We ran rMGGAC on AuAsO4 (space group C2/c) and found that its calculated band-gap energy is 2.65 eV.